formula	symmetry	system	functional	remark	result
amorphous SiO$_2$/predominantly crystalline HfO$_2$ with an oxide layer of 75% protactinium and 25% europium	-	-	r²SCAN	a learned potential made the glass	threshold voltage shift -0.340 V; increase in total thickness (Δd) 3.173 Å; (E − E$_{crystalline}$ oxide) per cation 0.062 eV
Cs$_3$PmTm$_2$S$_6$	No. 12	-	r²SCAN+rVV10	4f levels left out	E above hull 7 meV atom⁻¹; ρ 5.20 g/cc
TlPbCeCl$_6$	No. 163	-	r²SCAN+U	-	E above hull 51 meV atom⁻¹; ρ 4.01 g/cc
VWCr2	Fm-3m	-	r²SCAN	-	ρ 10.7 g/cc
Li$_2$NbO$_3$	No. 71	-	r²SCAN	-	net magnetization 0.00 μ_B/atom
LaTa$_3$O$_9$	No. 62	point defect Ti$_\text{Ta}$, site 4a at 0 0 0, in the growth that favours it most	r²SCAN with HSE06 band edges	further charges may be stable	defect formation energy with E$_F$ halfway between the VBM and CBM 0.23 eV
ditantalum silicide/silicon(100) interface, with interfacial Y	-	-	r²SCAN	-	areal energy density of the interface 1.03 J m-2
R-3m BaTiF6(11-20) on P63mc BeO(11-20)	-	-	r²SCAN+rVV10	-	work of separation 0.363 J m-2; shortest nearest-neighbour distance across the interface 1.73 Å; interface dipole potential step ΔV -0.702 eV
Sn$_2$VF$_8$	No. 12	-	r²SCAN+U+rVV10	-	intralayer electron effective mass 40 m0; electron density-of-states effective mass 20 m0; N$_c$ at 300 K 2.2e+21 cm⁻³; ΔE to next CB (same spin) 0.00 eV; energy distance to the bottom of the conduction band of opposite spin 0.72 eV; effective hole mass 3.6 m0
orthorhombic strontium hydride (001)/tetragonal InGaSb$_2$(001) [zincblende (100)] interface	-	-	r²SCAN+rVV10	-	shortest nearest-neighbour distance across the interface 1.69 Å
Bi$_2$O$_2$Se	No. 139	-	HSE	-	calculated E$_g$ 1.15 eV
Ba3Ta2VO9	P-3m1	-	r²SCAN+U	-	cell volume per atom 13.7 Å³ per atom
Hf$_2$Se$_3$Te	No. 156	-	r²SCAN+D3(BJ)	-	unit-cell edge length a 3.800 Å; lattice parameter c 12.74 Å; ρ 7.516 g/cc; average distance from each atom to its closest neighbor 2.702 Å; minimum first-shell distance around Te 2.874 Å; longest Te bond length in the first coordination shell 2.874 Å
Ca2ScNbSi2O10	P-1	-	PBE0	-	net magnetization 0.00 μ_B/atom
InNbO$_3$	No. 227	-	r²SCAN	-	net magnetization 0.00 μ_B/atom
HgCd$_3$Te$_4$	No. 215	point defect Te$_\text{i}$	r²SCAN+rVV10 with HSE06 band edges	-	number of unpaired electrons in the +2 charge state 0.00; number of unpaired electrons in the +1 charge state 1; number of unpaired electrons in the 0 charge state 0.00